Calculated properties

We ran rVV10 on TaNbO4 [R3m] and found that its conventional cell volume (hexagonal axes) is 227.3 Å³, its number of formula units Z is 3 and its volume per atom is 12.63 Å³. We ran HSE06 hybrid DFT on Sr8RuIr3 [Pm-3m] and found that its conventional cell volume is 380.0 Å³ and its number of formula units Z is 1. We ran r2SCAN meta-GGA on K3NpO4(OH)2·2H2O [P21/c] and found that its conventional cell volume (36 atoms) is 437.8 Å³. We ran DFT (PBEsol) on PdNiSn4 [P4/mmm] and found that its conventional cell volume is 126.7 Å³ and its number of formula units Z is 1. We ran SevenNet-l3i5 (machine-learned potential) on ordered InP0.5As0.5 [P-4m2] and found that its conventional cell volume is 112.1 Å³, its number of atoms in the cell is 4 and its volume per atom is 28.04 Å³. We ran DFT (PBEsol) on Ba2Mg4CoPt [Pm] and found that its conventional cell volume (Z = 3) is 602.9 Å³. We ran PET-OMat-S (machine-learned potential) on Au3In4Sn2 [P-3m1] and found that its conventional cell volume is 227.1 Å³ and its number of atoms in the cell is 9. We ran DFT (PBEsol) on Bi2TiAlO6 [I4mm] and found that its conventional cell volume is 246.5 Å³ and its number of atoms in the cell is 20. We ran DFT (PBEsol) on Si3C [Pmn21] and found that its conventional cell volume is 117.4 Å³ and its number of formula units Z is 2. When ScTaO3S [P-1] is calculated with r2SCAN+rVV10, the conventional cell volume is 319.9 Å³ and the number of atoms in the cell is 24. We ran PET-MAD-S 1.6+D3(BJ) (machine-learned potential) on InAl4As4Sb [Imm2] and found that its conventional cell volume is 496.9 Å³ and its number of formula units Z is 2. We ran rev-vdW-DF2 on ordered Si0.125Ge0.875 [Amm2] and found that its conventional cell volume is 374.7 Å³ and its number of atoms in the cell is 16. We ran r2SCAN meta-GGA on Ti6CSe2 [C2/m] and found that its conventional cell volume is 266.8 Å³ and its number of atoms in the cell is 18. When BaAgO2 [P4/mmm] is calculated with DFT-LDA, the conventional cell volume (4 atoms) is 62.88 Å³ and the volume per atom is 15.72 Å³. When Sr3Ac2N4 [C2/m] is calculated with r2SCAN meta-GGA, the conventional cell volume is 401.9 Å³ and the number of atoms in the cell is 18. When hcp Cu is calculated with optB88-vdW, the conventional cell volume is 23.64 Å³ and the number of atoms in the cell is 2. When Tb3GaO6 [Cmc21] is calculated with HSE06 hybrid DFT, the conventional cell volume is 537.6 Å³ and the number of formula units Z is 4. When Sc3Ni2Si3 [Cmcm] is calculated with r2SCAN meta-GGA, the conventional cell volume is 499.5 Å³ and the number of atoms in the cell is 32. When HfWSe8 [P422] is calculated with DFT (PBE), the conventional cell volume (Z = 1) is 233.7 Å³ and the volume per atom is 23.37 Å³. We ran MACE-MPA-0+D3(BJ) (machine-learned potential) on BeCd2HgTe4 [Pmm2] and found that its conventional cell volume (Z = 1) is 252.1 Å³ and its volume per atom is 31.51 Å³. We ran DFT (PBE) on ordered PdIrGe0.5Si0.5 [P-6m2] and found that its conventional cell volume (6 atoms) is 86.70 Å³. We ran r2SCAN+rVV10 on Ag2HgCl6 [I41/amd] and found that its conventional cell volume (36 atoms) is 1127 Å³ and its volume per atom is 31.30 Å³. When ordered CsBa0.75Sr0.25Bi [I-42m] is calculated with PBE0+SOC, the conventional cell volume is 1313 Å³, the number of atoms in the cell is 24 and the volume per atom is 54.73 Å³. We ran DFT-LDA on Sn2GeSi2 [R-3m] and found that its conventional cell volume (hexagonal axes) is 748.0 Å³, its number of formula units Z is 6 and its volume per atom is 24.93 Å³. We ran WC on SrSbO3 [C2/m] and found that its conventional cell volume (Z = 4) is 284.4 Å³ and its volume per atom is 14.22 Å³. We ran MS2 on Li4SeS [P4/mmm] and found that its conventional cell volume is 98.46 Å³ and its number of formula units Z is 1. When PbO2 [Fm-3m] is calculated with r2SCAN meta-GGA, the conventional cell volume (Z = 4) is 150.5 Å³. We ran DFT-LDA on V3Rh [Pm-3n] and found that its conventional cell volume is 102.6 Å³ and its number of formula units Z is 2. When Cd2SnZnO4 [Pmm2] is calculated with DFT (PBE), the conventional cell volume (8 atoms) is 130.5 Å³. We ran r2SCAN+SOC on PbCdSn2Sb4 [I-4] and found that its conventional cell volume (16 atoms) is 607.6 Å³. We ran DFT (PBEsol) on In2Ge2O7 [Fd-3m] and found that its conventional cell volume is 931.4 Å³ and its number of formula units Z is 8. When Ag4PdAuSn2 [Pm] is calculated with SevenNet-l3i5 (machine-learned potential), the conventional cell volume (8 atoms) is 150.9 Å³.